Calculated properties

crystal & symmetry & theory & energy of mixing ΔE$_{mix}$ (reference states: SnO and GeO, both in space group P213) [meV atom⁻¹] \\
\hline
SnGeO$_{2}$ & P2$_{1}$ & rMS-RPBEl & -10.95 \\